Computed values

WMo(BO3)2 (space group R-3) by r2SCAN+U → bulk modulus 195 GPa
Ba2CuSb2 (space group C2/m) by r2SCAN+rVV10 → bulk modulus 42 GPa
AgGeAsSe3 (space group Cc) by DFT (r2SCAN) → bulk modulus 30 GPa
CuGaGe2O6 (space group R3) by DFT-PBEsol → bulk modulus 177 GPa
Y3AsSe2 (space group Immm) by DFT (r2SCAN) → bulk modulus 82 GPa
Ti2AlB6 (space group P6/mmm) by DFT (r2SCAN) → bulk modulus 243 GPa
Sc2NiSi3 (space group Fmmm) by DFT (r2SCAN) → bulk modulus 118 GPa
Mn4NiAuN2 (space group P-6m2) by DFT (r2SCAN) → bulk modulus 143 GPa
NbNi2Zn (space group Pmmn) by DFT (r2SCAN) → bulk modulus 193 GPa
C12H11NO3S2 (space group P21) by r2SCAN+rVV10 → bulk modulus 10 GPa
Zr2AgAuZn2 (space group P-6m2) by HISS → bulk modulus 118 GPa
Ca2NiAgN (space group P4/mmm) by DFT (r2SCAN) → bulk modulus 77 GPa
AgSi2P3 (space group Imm2) by DFT-PBEsol → bulk modulus 95 GPa
MnIn2Se2S2 (space group C2) by r2SCAN+rVV10 → bulk modulus 35 GPa
CdP2 (space group Pna21) by DFT (r2SCAN) → bulk modulus 62 GPa
CaZr2F10 (space group C2/c) by DFT (r2SCAN) → bulk modulus 50 GPa